Computed values

## Cr2Ni9Pd in P4/mmm
r2SCAN results
convex hull distance ΔE_hull: 65 meV/atom
E_coh per atom: 4.37 eV per atom
DOS at the Fermi level: 1.01 per eV per atom
bare Sommerfeld coefficient: 28.6 mJ/(mol K²)
theoretical density: 9.03 g cm⁻³

## MAX-phase CGaTi2
r2SCAN results
heat capacity at constant volume (50 K): 12.8 J/(mol K)
heat capacity at constant volume (100 K): 35.6 J/(mol K)
heat capacity at constant volume (200 K): 64.8 J/(mol K)
heat capacity at constant volume (298 K): 79.2 J/(mol K)
heat capacity at constant volume (600 K): 93.6 J/(mol K)
heat capacity at constant volume (1000 K): 97.2 J/(mol K)

## TiIrCoAl in F-43m, at 12 GPa
PBEsol+DMFT results
Sommerfeld coefficient: 18.756 mJ/(mol K²)

## AgBa4In3 in P4/mmm
r2SCAN results
convex hull distance ΔE_hull: 56 meV/atom
E_coh per atom: 2.72 eV per atom
DOS at the Fermi level: 0.71 per eV per atom
bare Sommerfeld coefficient: 13.44 mJ/(mol K²)
theoretical density: 5.52 g cm⁻³

## FeMoV4 in P4/mmm
r2SCAN results
convex hull distance ΔE_hull: 0.0 meV/atom
E_coh per atom: 4.93 eV per atom
DOS at the Fermi level: 0.61 per eV per atom
bare Sommerfeld coefficient: 8.70 mJ/(mol K²)
theoretical density: 7.37 g cm⁻³

## Y3NiCu2Al3 in P-62m
PBEsol+DMFT results
Sommerfeld coefficient: 17.631 mJ/(mol K²)

## CoLaSb in I41md, at the lattice parameters of LaCoAs
PBEsol+DMFT results
Sommerfeld coefficient: 10.959 mJ/(mol K²)

## CrP4V3 in Pm
PBEsol+DMFT results
Sommerfeld coefficient: 12.568 mJ/(mol K²)